First-principles data

We ran r²SCAN+rVV10 on trigonal TiTe2(0001)/FeB-type ZrGe(110) and found that its work per unit area to separate the interface into two free surfaces is 0.774 J/m2, its minimum distance across the interface d_min is 2.84 Å and its contact potential difference V_CPD is 1.24 eV.
We ran r²SCAN+rVV10 on cubic ZrO2(110)/cubic In2O3(110) and found that its work per unit area to separate the interface into two free surfaces is 2.92 J/m2, its minimum distance across the interface d_min is 2.09 Å and its interface dipole Δ is -0.29 eV.